| Crystal | Space group | Functional | Shear modulus [GPa] | Young's modulus [GPa] | Poisson ratio | Density [g/cm³] | Hydrostatic bulk modulus [GPa] | Universal anisotropy index |
|---|---|---|---|---|---|---|---|---|
| Y3Mg2Sn | P-3m1 | r²SCAN | 30.1 | 75.9 | 0.26 | 4.49 | 52.9 | 2.8 |